Compound & Space group & Theory & Energy separation between the two highest valence bands [eV] \\
\hline
protactinium oxytribromide & C2/m & r²SCAN+rVV10 & 0.00 \\
Ag3 Rb1 S4 Zr1 & P$\bar{4}$3m & r²SCAN+rVV10 & 0.00 \\